DFT results

Task: estimate the PBE result for Co1 Fe2 Mn1 Ni8 (space group Pmmm, no. 47) (remark: another spin order may be lower).
Answer: magnetic moment 15.12 μB per formula unit

Q: What does optPBE-vdW give for Gd3SnC (space group Pm-3m)?
A: The magnetic moment is 21.38 μB per formula unit.

Task: estimate the PBE result for Fe2 Ge1 Mn1 (space group Fm-3m, no. 225) (remark: not the ground state).
Answer: total spin moment 3.01 μB/formula unit

Task: estimate the r²SCAN+rVV10 result for C4 Nb3 Ta1 (space group Pm-3m, no. 221).
Answer: net moment 0.00 μB per formula unit

Q: What does r2SCAN give for B2 Gd3 N3 (space group Cmmm, no. 65) (remark: the magnetic order is undecided)?
A: The total spin moment per formula unit is 0.00 μB.

Q: What does PBE give for Ag3 Co3 Sn2 (space group R3m, no. 160) (remark: another spin order may be lower)?
A: The total spin moment per formula unit is 4.04 μB.

Task: estimate the WC result for Cd1 Mg2 Ti1 (space group P4/mmm, no. 123) (remark: not the ground state).
Answer: total magnetic moment per formula unit 0.95 μB

Task: estimate the HSE06 result for C1 Gd2 (space group R-3m, no. 166).
Answer: total spin moment 15.40 μB per formula unit

Q: What does r²SCAN+rVV10 give for RhAsS (space group P213)?
A: The total spin moment is 0.00 μB per formula unit.

Q: What does r²SCANh give for As2 O7 Sn1 (space group C2, no. 5)?
A: The magnetic moment per formula unit is 0.00 μB.

Q: What does LDA give for AuCu3-type UAl₃ (remark: not the ground state)?
A: The magnetic moment per formula unit is 1.99 μB.

Q: What does r²SCAN+rVV10 give for F1 H1 S1 Si1 (space group Pm, no. 6)?
A: The net moment is 0.00 μB/formula unit.